Computed values

Tb2Fe12P7 [Pm] was studied in DFT-r2SCAN, where its states at the Fermi level per eV per atom of its element (Tb 5d) equals 0.27, its states at the Fermi level per eV per atom of its element (Fe 3d) equals 0.66 and its states at the Fermi level per eV per atom of its element (P 3p) equals 0.11.
Within DFT-r2SCAN, FeCoGeSi [P21] is found to have a states at the Fermi level per eV per atom of its element (Fe 3d) of 0.61, a states at the Fermi level per eV per atom of its element (Co 3d) of 0.36, a states at the Fermi level per eV per atom of its element (Ge 4s) of 0.024, a states at the Fermi level per eV per atom of its element (Ge 4p) of 0.082 and a states at the Fermi level per eV per atom of its element (Si 3p) of 0.072.
Within DFT-r2SCAN, SrAl2Sn2 [I4/mmm] is found to have a states at the Fermi level per eV per atom of its element (Sr 4d) of 0.18, a states at the Fermi level per eV per atom of its element (Al 3p) of 0.25, a states at the Fermi level per eV per atom of its element (Sn 5s) of 0.063 and a states at the Fermi level per eV per atom of its element (Sn 5p) of 0.32.
Within DFT-r2SCAN, Fe2AlSi [P4/mmm] is found to have a states at the Fermi level per eV per atom of its element (Fe 3d) of 1.15, a states at the Fermi level per eV per atom of its element (Al 3p) of 0.094 and a states at the Fermi level per eV per atom of its element (Si 3p) of 0.083.
Y3Co13B2 [P6/mmm] was studied in DFT-r2SCAN, where its states at the Fermi level per eV per atom of its element (Y 4d) equals 0.37, its states at the Fermi level per eV per atom of its element (Co 3d) equals 1.04 and its states at the Fermi level per eV per atom of its element (B 2p) equals 0.21.
Within DFT-r2SCAN, YCoZn4 [F-43m] is found to have a states at the Fermi level per eV per atom of its element (Y 4d) of 0.10, a states at the Fermi level per eV per atom of its element (Co 3d) of 0.20 and a states at the Fermi level per eV per atom of its element (Zn 3d) of 0.002.
Sr2Rh2Sn [C2/c] was studied in DFT-r2SCAN, where its states at the Fermi level per eV per atom of its element (Sr 4d) equals 0.21, its states at the Fermi level per eV per atom of its element (Rh 4d) equals 0.53, its states at the Fermi level per eV per atom of its element (Sn 5s) equals 0.039 and its states at the Fermi level per eV per atom of its element (Sn 5p) equals 0.50.
Within r2SCAN+rVV10, Ca8As5P [I-4] is found to have a states at the Fermi level per eV per atom of its element (Ca 3d) of 0.29, a states at the Fermi level per eV per atom of its element (As 4s) of 0.005, a states at the Fermi level per eV per atom of its element (As 4p) of 1.38 and a states at the Fermi level per eV per atom of its element (P 3p) of 0.98.